First-principles data

Calculations on the LiNbO3-type NiO3Ti (11-20) surface (outermost layer O, subsurface O and O) with r2SCAN+U yield a moment within spheres of topmost atoms (Ni) of 1.64 μB.

With r2SCAN+U, we obtain for the Na2O8P2V (100) surface in P2_1/c (outermost layer O (out of NaO), subsurface Na (out of NaO) and OP) a moment within spheres of topmost atoms (V) of 0.74 μB.

Calculations on the H6IrNa2O6 (001) surface in P-1 (outermost layer OH, subsurface Na) with r2SCAN+rVV10 yield a moment within spheres of topmost atoms (Ir) of 0.49 μB.

With r2SCAN meta-GGA, we obtain for the Ce3Tl5 (111) surface in Cmcm (outermost layer Tl, subsurface Tl and Ce) a moment within spheres of topmost atoms (Ce) of 1.16 μB.

Calculations on the MnO6Sb2 (0001) surface in P-31m (outermost layer half a layer of Mn, subsurface 3 O) with r2SCAN+U yield a moment within spheres of topmost atoms (Mn) of 4.02 μB.

With r2SCAN meta-GGA, we obtain for the Co2InY2 (010) surface in Cmmm (outermost layer half a layer of In, subsurface Y) a moment within spheres of topmost atoms (Co) of 1.50 μB.

Calculations on the CrCsO7P2 (110) surface in P2_1/c (outermost layer O, subsurface CsO and Cs) with r2SCAN+U yield a moment within spheres of topmost atoms (Cr) of 2.36 μB.